DFT results

According to DFT (r2SCAN), rhombohedral KS₂Sc (space group R3̄m) has a cell volume (hexagonal axes, Z = 3) of 275.6 Å³.
At the DFT (r2SCAN) level, orthorhombic La₄Nb₆O₁₉ (space group I222) shows a unit-cell volume of 759.2 Å³ and a number of atoms in the cell of 58.